Computed values

## hexagonal Ra2BaAg3P3 (space group P-62m), element: Ba
PBEsol, harmonic results
ratio of upper to lower edge frequency of the lowest phonon band gap (PBEsol, 1 if no gap): 1.19
zero-point vibrational energy calculated with PBEsol: 23.2 meV/atom
vibrational contribution to the entropy at T = 298 K from DFT-PBEsol: 379.8 J/(mol K)
harmonic lattice specific heat at 298 K computed with the PBEsol functional: 216.0 J/(mol K)
mean vibration frequency ⟨ω⟩ of barium atoms with the PBEsol functional: 80 cm-1
Ba RMS thermal displacement per Cartesian direction at 298 K from PBEsol: 0.104 Å